When monoclinic manganese gold telluride (MnAuTe4) (P2/m) is calculated with PBEsol, the shear modulus is 23 GPa and the Young's modulus is 58 GPa.